Br₈Hg₂KMn (P1̄, No. 2) by r²SCAN+U+rVV10 → electron effective mass mn* (density of states) 1.3 m₀, 300 K effective density of conduction-band states NC 3.7e+19 cm⁻³, energy offset of the next same-spin conduction band 2.13 eV, E_CBM(opposite spin) − E_CBM 1.58 eV, mh* 1.6 m₀, hole density-of-states effective mass 2.3 m₀
Ta15W (Pm-3m) by r2SCAN meta-GGA → Im ε_inter at ħω = 3 eV 15, Im ε_inter at ħω = 5 eV 15